Simulation summary

We ran r2SCAN+rVV10 shifted to the HSE06 gap on CdZn₂Te₃ (cadmium zinc telluride) in Cc, #9 and found that its refractive index in the long-wavelength limit is 2.72, its ε_∞ is 7.40, its 589 nm refractive index is 3.09, its long-wavelength birefringence is 0.011, its optical birefringence at 589 nm is 0.018 and its E_onset (direct absorption, α = 1/μm) is 2.05 eV.

We ran r2SCAN shifted to the HSE06 gap on intermetallic K₂CdPb in Cmcm, #63 and found that its refractive index in the long-wavelength limit is 3.80, its ε_∞ is 14.4, its 589 nm refractive index is 2.81, its long-wavelength birefringence is 0.921, its optical birefringence at 589 nm is 1.050 and its E_onset (direct absorption, α = 1/μm) is 0.46 eV.

When serpentine Co₃Si₂O₅(OH)₄ in P31m, #157 is calculated with r2SCAN+U+rVV10 shifted to the HSE06 gap, the refractive index in the long-wavelength limit is 1.68, the ε_∞ is 2.82, the 589 nm refractive index is 1.70, the long-wavelength birefringence is 0.010, the optical birefringence at 589 nm is 0.006 and the V_d is 49.

When K₂[B(OH)₃](C₂O₄) in Pnma, #62 is calculated with r2SCAN+rVV10 shifted to the HSE06 gap, the refractive index in the long-wavelength limit is 1.53, the ε_∞ is 2.34, the 589 nm refractive index is 1.54, the long-wavelength birefringence is 0.183, the optical birefringence at 589 nm is 0.194 and the V_d is 64.

We ran r2SCAN shifted to the HSE06 gap with spin–orbit coupling on BiScV₂O₈ (bismuth scandium vanadium oxide) in P3̄m1, #164 and found that its refractive index in the long-wavelength limit is 2.13, its ε_∞ is 4.52, its 589 nm refractive index is 2.21, its long-wavelength birefringence is 0.109, its optical birefringence at 589 nm is 0.097 and its V_d is 18.

When Rb₃Sc(OH)₆ in R3̄c, #167 is calculated with r2SCAN shifted to the HSE06 gap, the refractive index in the long-wavelength limit is 1.57, the ε_∞ is 2.48, the 589 nm refractive index is 1.59, the long-wavelength birefringence is 0.031, the optical birefringence at 589 nm is 0.031 and the V_d is 52.

We ran r2SCAN+rVV10 shifted to the HSE06 gap on KSmSe4 in P4/nbm and found that its refractive index in the long-wavelength limit is 2.61, its ε_∞ is 6.81, its 589 nm refractive index is 2.91, its long-wavelength birefringence is 0.545, its optical birefringence at 589 nm is 0.765 and its E_onset (direct absorption, α = 1/μm) is 2.33 eV.

We ran r2SCAN shifted to the HSE06 gap on Na₂ThTeO₆ in R3̄, #148 and found that its refractive index in the long-wavelength limit is 1.82, its ε_∞ is 3.32, its 589 nm refractive index is 1.85, its long-wavelength birefringence is 0.015, its optical birefringence at 589 nm is 0.016 and its V_d is 45.

We ran r2SCAN+rVV10 shifted to the HSE06 gap on GeAtBr in P3m1 and found that its refractive index in the long-wavelength limit is 2.80, its ε_∞ is 7.83, its 589 nm refractive index is 3.14, its long-wavelength birefringence is 0.158, its optical birefringence at 589 nm is 0.239 and its E_onset (direct absorption, α = 1/μm) is 2.62 eV.

We ran r2SCAN+U+rVV10 shifted to the HSE06 gap on TlMoOI4 in C2 and found that its refractive index in the long-wavelength limit is 2.73, its ε_∞ is 7.47, its 589 nm refractive index is 3.11, its long-wavelength birefringence is 0.249, its optical birefringence at 589 nm is 0.453 and its E_onset (direct absorption, α = 1/μm) is 1.30 eV.

We ran r2SCAN shifted to the HSE06 gap on α-bismuth tetratitanate and found that its refractive index in the long-wavelength limit is 2.34, its ε_∞ is 5.46, its 589 nm refractive index is 2.43, its long-wavelength birefringence is 0.088, its optical birefringence at 589 nm is 0.110 and its V_d is 20.

We ran r2SCAN shifted to the HSE06 gap on RbTcF₆ (rubidium technetium fluoride) in R3̄m, #166 and found that its refractive index in the long-wavelength limit is 1.63, its ε_∞ is 2.65, its 589 nm refractive index is 2.09, its long-wavelength birefringence is 0.065, its optical birefringence at 589 nm is 0.402 and its E_onset (direct absorption, α = 1/μm) is 2.04 eV.

When BaCeO₃ (barium cerate) in Pm3̄m, #221 is calculated with r2SCAN shifted to the HSE06 gap, the refractive index in the long-wavelength limit is 2.03, the ε_∞ is 4.11, the 589 nm refractive index is 2.08, the V_d is 29, the E_onset (direct absorption, α = 1/μm) is 4.92 eV and the computed onset energy in excess of the band gap E_g is 0.65 eV.

When Cu₂CdSiSe₃S in Cm, #8 is calculated with r2SCAN shifted to the HSE06 gap, the refractive index in the long-wavelength limit is 2.68, the ε_∞ is 7.18, the 589 nm refractive index is 2.94, the long-wavelength birefringence is 0.068, the optical birefringence at 589 nm is 0.113 and the E_onset (direct absorption, α = 1/μm) is 1.73 eV.

When BaSrLaBiO₆ in P1̄, #2 is calculated with r2SCAN shifted to the HSE06 gap, the refractive index in the long-wavelength limit is 2.01, the ε_∞ is 4.05, the 589 nm refractive index is 2.07, the long-wavelength birefringence is 0.020, the optical birefringence at 589 nm is 0.021 and the V_d is 24.

We ran r2SCAN shifted to the HSE06 gap on NaTlCrO₄ (sodium thallium chromium oxide) in P2₁/m, #11 and found that its refractive index in the long-wavelength limit is 2.02, its ε_∞ is 4.08, its 589 nm refractive index is 2.11, its long-wavelength birefringence is 0.068, its optical birefringence at 589 nm is 0.083 and its V_d is 16.